evGW0@r2SCAN gives IrSF (space group P3m1) (at 2 GPa) a calculated energy band gap of 2.5 eV.
a dielectric-dependent hybrid + SOC predicts that the lanthanum gallate/Ba0.5Sr0.5TiO3 interface (substrate: Ba0.5Sr0.5TiO3(001)) has a VBO (LaGaO3 − Ba0.5Sr0.5TiO3) of -0.331 eV, a calculated band gap E_g of LaGaO3 of 5.60 eV and a calculated band gap E_g of Ba0.5Sr0.5TiO3 of 3.29 eV.
r2SCAN and r2SCAN+rVV10 gives InSe (space group Pnnm) a high-frequency dielectric constant of 10.7, an ionic contribution to the dielectric constant of 7.63, a refraction index of 3.28, a double refraction of 0.647, a reflectivity below the band gap of 0.284 and a high-frequency polarizability α_∞ of 9.60 Å³ per formula unit. When InSe (phase not stated) is measured, the electronic permittivity is 6.2 (in the basal plane).
r2SCAN+rVV10 predicts that C32H22CuF2N6S4 (space group C2/m) has a μ_Cu of 0.41 μ_B and a μ_S of 0.05 μ_B.
rev-vdW-DF2 predicts that Al2NP (space group R3m) (+1.6% biaxial strain in (10-10), no Poisson relaxation) has a reflectance at 589 nm of 24.88 %, a refractive index n (λ = 589 nm) of 2.981, an absorption index k at 589 nm of 0.155, a refractive index n (λ = 193 nm) of 2.225 and an absorption index k at 193 nm of 2.203.
r²SCAN predicts that Ni2GaAl2 (space group P-3m1) has a DOS at E_F of 0.25 per eV per atom.
r2SCAN+rVV10 predicts that L10 NbIr(101) grown on C49 zirconium disilicide (001) has a work of separation of 3.68 J/m2, a d_min (film–substrate) of 2.33 Å and a work function of NbIr minus that of ZrSi2 of -0.174 eV.
GGA-PBEsol gives Sn3AsTe2(01-12) (space group P-3m1) a WF of 4.5 eV.
r2SCAN+rVV10 and r2SCAN predicts that YBiOSe2 (space group P4/nmm) has a frequency of the most intense IR-active phonon of 342 1/cm, a maximum IR mode intensity of 1337 km/mol, an IR intensity summed over all modes of 4607 km/mol and a max. polar LO freq. of 550 1/cm.
MVS predicts that C20H17ClN2O4 (space group P1) (remark: doubtful) has a directional harmonic mean hole mass ⟨1/m_h*⟩⁻¹ of 6.884 m₀.
r²SCAN predicts that In2Ga4Al (space group Cmmm) has a mean Bader effective charge Q_B of In of 0.06 e, a mean Bader effective charge Q_B of Ga of -0.19 e and a mean Bader effective charge Q_B of Al of 0.62 e.
r²SCAN predicts that Cu2BiAlSe4 (space group I-42m) has a photon energy at which the absorption coefficient reaches 10 μm⁻¹ of 1.637 eV, a reflectance at 589 nm of 36.48 %, a refractive index n (λ = 589 nm) of 3.717, an absorption index k at 589 nm of 1.075, a refractive index n (λ = 193 nm) of 1.797 and an absorption index k at 193 nm of 1.581.
GGA-PBEsol gives the (110) surface of TiAuAl (space group I4mm) (8.3 Å film) a density of states N(E) averaged over approximately E_F ± 0.2 eV of 0.940 states/eV per atom.
r²SCAN gives LiAg5Cl8 (space group I-4) a DOS at E_F of 0.63 per eV per atom.
r2SCAN shifted to the HSE06 gap gives Ba7Nb3O15 (space group P1) a static index of refraction (electronic only) of 2.01, a high-frequency dielectric constant of 4.06, a refractive index n (λ = 589 nm) of 2.09, a birefringence Δn at long wavelengths of 0.082, a Δn(589 nm) of 0.141 and a direct absorption edge (α = 1 μm⁻¹) of 2.32 eV.
r2SCAN, with independent particles gives NaLaAl4Si4 (space group P4/mmm) a film extinction coefficient at 365 nm of 3.45 and a film refractive index at 365 nm of 3.27.